Computed values

| crystal | symmetry | method | remark | result |
|---|---|---|---|---|
| Fe8C | I4/mmm, tetragonal | r²SCAN | - | magnetic moment 20.14 μB per formula unit |
| α-dibismuth trimolybdenum dodecaoxide | - | r2SCAN+rVV10 | - | total magnetization per formula unit 0.00 μB |
| FeNiF4 | Cmmm, orthorhombic | LAK | - | total spin moment 6.0 μB per formula unit |
| La6ZnSi2 | P-62m, hexagonal | revTPSS | - | total spin moment per formula unit 0.00 μB |
| MnInO(AsO4) | Pnnm, orthorhombic | r2SCAN+U+rVV10 | - | magnetic moment 0.00 μB/formula unit |
| WNi4 | I4/mmm, tetragonal | DFT-LDA | another spin order may be lower | total magnetic moment 0.84 μB/formula unit |
| MnFe3PtNi3 | Imm2 | optPBE-vdW | another spin order may be lower | magnetic moment 12.17 μB/formula unit |
| CsBiFe2O5 | P2/c | r2SCAN+U | - | net magnetic moment 0.00 μB/formula unit |
| OsC3O3I3 | P-1 | r2SCAN+rVV10 | - | net moment per formula unit 0.00 μB |
| Be13SnTe14 | P3m1, trigonal | r2SCAN+rVV10 | - | net magnetic moment 0.00 μB/formula unit |
| Pd2CoSn | F-43m | AM05 | another spin order may be lower | total spin moment per formula unit 1.27 μB |
| MnZn6 | Cmmm, orthorhombic | MS2 | another spin order may be lower | magnetic moment 3.03 μB/formula unit |